DFT results

Calculations on HoHSe (#187) with r²SCAN yield an effective e33 along the optimum direction of 0.32 C m⁻², a maximum longitudinal piezoelectric strain coefficient of 2.4 pC/N, a max. shear d coefficient of 4.7 pC/N, a magnitude of the hydrostatic piezoelectric strain constant of 0.0 pC/N, a longitudinal piezoelectric g constant maximised over direction of 20.2 mV m/N and a largest squared thickness coupling factor of 0.5 %. Calculations on Cu2CdGeSe3S (#8) with r²SCAN yield an effective e33 along the optimum direction of 0.19 C m⁻², a maximum longitudinal piezoelectric strain coefficient of 2.3 pC/N, a max. shear d coefficient of 4.8 pC/N, a magnitude of the hydrostatic piezoelectric strain constant of 0.9 pC/N, a longitudinal piezoelectric g constant maximised over direction of 19.1 mV m/N and a largest squared thickness coupling factor of 0.2 %. Calculations on Ga2Te2S (#44) with r2SCAN+rVV10 and r2SCAN yield an effective e33 along the optimum direction of 0.28 C m⁻², a maximum longitudinal piezoelectric strain coefficient of 6.3 pC/N, a max. shear d coefficient of 14.6 pC/N, a magnitude of the hydrostatic piezoelectric strain constant of 4.0 pC/N, a longitudinal piezoelectric g constant maximised over direction of 68.8 mV m/N and a largest squared thickness coupling factor of 1.2 %. Calculations on La5Mo4O16 (#1) with r2SCAN+U and PBEsol+U yield an effective e33 along the optimum direction of 0.29 C m⁻², a maximum longitudinal piezoelectric strain coefficient of 2.7 pC/N, a max. shear d coefficient of 5.6 pC/N, a magnitude of the hydrostatic piezoelectric strain constant of 0.3 pC/N, a longitudinal piezoelectric g constant maximised over direction of 9.4 mV m/N and a largest squared thickness coupling factor of 0.1 %.